Computed values

NaH2N (space group P21/m)
functional: GW (G₀W₀@HSE06)
calculated band gap: 5.21 eV

VSb3Rh12 (space group No. 229)
functional: PBEsol
calculated band gap: 0.00 eV